DFT results

cubic NiAl(110) deposited on orthorhombic PtSi(101) by r²SCAN+rVV10 -> work of separation 3.13 J m-2, smallest cross-interface atomic separation 2.36 Å, Φ(film) − Φ(substrate) -0.18 eV
intermetallic Fe3Rh2 (R-3m) by DFT (r2SCAN) -> E_f -0.16 eV atom⁻¹
scandium molybdenum germanide Sc2MoGe2 (P4/mbm), no spin by DFT (r2SCAN) -> calculated bandgap energy 0.00 eV
Lu2O2S (lutetium oxysulfide) (P-3m1) by r²SCAN+D4 -> E_f -3.51 eV atom⁻¹
barium strontium chloride Ba2SrCl6 (P-62m) by hybrid DFT (HSE06) -> calculated minimum direct energy gap 5.743 eV
Au1 Ba1 F1 Te1 (P4/nmm) by r²SCAN + spin-orbit coupling (remark: The undoped crystal's own electrons and holes change the coefficient by 10 μV/K or more up to 10¹⁸ per cm³ at 900 K, and the second set's often at heavier doping and lower temperature too. Those values hang on the gap, and on giving electrons and holes the same relaxation time. r2SCAN usually makes a gap too narrow. HSE06 gives these bands a gap of 1.33 eV) -> undoped Seebeck coefficient at 600 K in the density-of-states scattering model -489 μV K⁻¹, undoped Seebeck coefficient at 900 K in the density-of-states scattering model -354 μV K⁻¹
ordered MgSe0.75S0.25 (Pmn2_1), Cr substituting for Mg (Cr_Mg), site 2a at 0 0.15 0 by hybrid DFT (HSE06) -> (+1/0) thermodynamic transition level above the valence band edge 0.98 eV, (+1/0) thermodynamic transition level below the conduction band edge 2.88 eV, (0/-1) thermodynamic transition level above the valence band edge 3.05 eV, (0/-1) thermodynamic transition level below the conduction band edge 0.81 eV
YAB (YAl3(BO3)4) (R32), (01-12) surface, ending in O over AlBO (out of YAlB2O2), O and O, from the bulk band edges by DFT (r2SCAN) -> valence band maximum below the vacuum level 7.69 eV
Al2 Be1 N4 Si1(1 1 0) (Pmn2_1) by DFT (r2SCAN) -> E_surf 2.15 J m-2
As2 S2 Ti7 (Imm2) by DFT (r2SCAN) -> R at λ = 450 nm 52 %, R at λ = 550 nm 54 %, R at λ = 633 nm 55 %, R at λ = 650 nm 55 %
hafnium tantalum phosphide HfTaP2 (Imm2), (1 1 2) facet by DFT (r2SCAN) -> E_surf 1.79 J m-2
calcium tantalum oxide Ca5Ta4O15 (P-3c1) by r²SCAN shifted to the HSE06 gap -> static refractive index n(0) 2.02, clamped-ion dielectric permittivity ε(∞) 4.09, refractive index n (λ = 589 nm) 2.07, static electronic birefringence 0.094, Δn(589 nm) 0.100, Abbe no. 34
CdSiP2 (I-42d), -1% biaxial strain in the (001) plane by LAK -> calculated bandgap energy 2.05 eV [experiment: unstrained CdSiP2 (chalcopyrite, I-42d): band gap = 2.2 eV (298 K)]
intermetallic Cu3In (P6_3/mmc) by DFT (PBEsol) -> density of states within about 0.4 eV of the Fermi energy 0.306 states/eV per atom
Ca4 Mg1 Ni3 O24 Si8 (C2) by r²SCAN+U -> electron density-of-states effective mass 18 m_0, conduction-band effective DOS at 300 K 1.9e+21 per cm³, splitting between the lowest CB and the next like-spin CB 0.00 eV, m_h* 14 m_0, m*_DOS,h 10 m_0, N_V (300 K) 8.2e+20 per cm³
H1 La2 O6 Ta1 (P2_1/c) by hybrid DFT (HSE06) -> E_f -3.09 eV atom⁻¹
francium manganese selenide FrMnSe2 (C2/c) by hybrid DFT (HSE06) -> calculated direct gap E_g^dir 1.15 eV, calculated band-gap energy (incl. SOC) 1.13 eV
amorphous Fe49Co27B14Al10 by DFT (r2SCAN) (remark: a learned potential made the glass; some cells are partly ordered; this method failed its lab check) -> lattice component of the thermal conductivity at 300 K 0.94 W/m·K
intermetallic Ca2Rh2Zn15 (R-3m) by DFT (r2SCAN) -> R at λ = 450 nm 63 %, R at λ = 550 nm 65 %, R at λ = 633 nm 68 %, R at λ = 650 nm 69 %
sodium zinc arsenide NaZnAs (P4/nmm), at 300 K by DFT (r2SCAN) -> lattice thermal conductivity along the a axis 3.1 W/m·K, phonon thermal conductivity along b 3.1 W/m·K, c-axis lattice thermal conductivity 1.7 W/m·K
C14H15Br2NO (P-1) by r²SCAN+rVV10 -> valence-band hole effective mass at an angle of 4° to a 1.6 m_0, hole mass 17° off the (010) normal 3.9 m_0, hole mass 17° off the ab-plane normal 5.6 m_0
SbSBr (Pnma), at 300 K by r²SCAN+rVV10 -> median group velocity of heat-carrying phonons along the direction of highest thermal conductivity 1.5 km s⁻¹, median heat-carrier lifetime in the most thermally conductive direction 5.1 ps
strontium copper oxide SrCu2O2 (I4_1/amd), (1 0 0) facet, against: Si by HSE06, as a correction to r²SCAN -> surface IP (HSE06) 4.41 eV, surface HSE06 electron affinity 1.22 eV
CuCd2GaSe4 (Pmn21) by DFT (r2SCAN) -> unit-cell edge length a 8.222 Å, b lattice parameter 7.210 Å, unit-cell edge length c 6.810 Å, crystal density 5.545 g/cm^3, mean distance to the closest neighbouring atom 2.479 Å